Calculated properties

* Rh$_4$NiY$_2$P$_3$ (space group P-4m2, No. 115): r²SCAN magnetization M 0.06 μB per atom
* TaSi$_7$C$_2$Ge$_6$ (space group Imm2, No. 44): TPSS (remark: doubtful: it includes the strain energy of another functional's geometry) formation energy per atom 0.49 eV/atom
* Ru$_2$SiP (space group P4/mmm, No. 123): GGA-PBEsol electrical resistivity at 300 K 20.1 uOhm cm
* IrS$_2$ (space group P-1, No. 2): r2SCAN+rVV10 Ir 5d electron count per atom (filled states) 7.4, occupied Ir 5d band center relative to the Fermi level -3.91 eV, S 3p electron count per atom (filled states) 4.3, occupied S 3p band center relative to the Fermi level -4.33 eV